Q: What does vdW-DF-C09 give for RuIrGa2 [Fm-3m] (remark: doubtful)?
A: The mean carrier speed at the Fermi energy is 7.138 10⁵ m/s.